Calculated properties

Task: estimate the r²SCAN0 result for weberite-type Na2Te2O7.
Answer: calculated min. direct gap 4.14 eV, ρ 5.153 g/cc and ΔE vs. competing phases -54 meV/atom

Q: What does r²SCAN+rVV10 give for As1 P1 (P2/m)?
A: The second-order elastic constant C46 is 3.5 GPa.

Q: What does SevenNet-0 (machine-learned potential) give for Ga2 Mn1 Ru3 (P-3m1)?
A: The bulk modulus B0 is 194 GPa.

Q: What does r²SCAN+rVV10 with HSE06 band edges give for Te vacancy in Cd4Te3Se (R3m) (site 3a at 0 0 0.94, in the growth that favours it most)?
A: The energy of defect formation with the Fermi level at the gap centre is 1.48 eV.

Task: estimate the r2SCAN result for Ag2 Pd9 Sb1 (P4/mmm).
Answer: EFG tensor eigenvalue Vzz for Ag 0.83 ×10²¹ V/m², Ag-site field-gradient asymmetry parameter 0.00, EFG tensor eigenvalue Vzz for Sb -3.97 ×10²¹ V/m², Sb-site field-gradient asymmetry parameter 0.00, size of the Sb NMR quadrupolar coupling CQ 52.1 MHz and highest NQR transition frequency for Sb 15.6 MHz

Q: What does r2SCAN give for Hg2 S4 Sn1 Zn1 (I-42m)?
A: The lowest zone-center optical phonon frequency (negative if imaginary) is 19.73 1/cm.

Q: What does PBE0 give for spinel-type potassium tetracyanocadmate?
A: The a-axis lattice constant is 12.972 Å.
In experiments on it, a = 12.87 Å (H1_1 (spinel type), diffraction).

Q: What does r²SCAN with spin–orbit coupling give for positive charge carriers (holes) in Cd1 S4 Zn3 (P-43m)?
A: The Seebeck coefficient (1e+18 cm⁻³ doping, 900 K) is 754 μV/K, the Seebeck coefficient (1e+19 cm⁻³ doping, 900 K) is 556 μV/K, the Seebeck coefficient (1e+20 cm⁻³ doping, 900 K) is 359 μV/K and the Seebeck coefficient (1e+21 cm⁻³ doping, 900 K) is 173 μV/K.

Q: What does r²SCAN+U give for Cr1 F4 Sn1 (C2/c)?
A: The TN is 9.0 K, the T_ord (mean field) is 13 K, the Weiss constant θ is 7.1 K, the magnon bandwidth is 3.1 meV, the maximum spin-wave velocity is 0.41 km/s and the minimum spin-wave velocity is 0.26 km/s.

Task: estimate the r2SCAN result for As4 Hf3 Ni3 (I-43d).
Answer: Hf RMS displacement per axis at 298 K 0.075 Å, Ni RMS displacement per axis at 298 K 0.069 Å and As RMS displacement per axis at 298 K 0.067 Å

Q: What does HSE06 with spin–orbit coupling give for Si0.15625Ge0.71875Sn0.125/Ge on Ge(001)?
A: The calculated Eg(Ge) is 0.716 eV.

Task: estimate the r2SCAN result for indium monoselenide (Pnnm) (remark: doubtful: two programs disagree under PBEsol).
Answer: orientation-averaged linear thermal expansion coefficient αL(300 K) 5.735 ppm/K
As measured, InSe (phase not stated) has a linear thermal expansion coefficient of 16 10⁻⁶/K (in the basal plane, 300 K).